DFT results

- RbGeBr3 [R3m]: r2SCAN+rVV10 net magnetic moment μ 0.00 μ_B/atom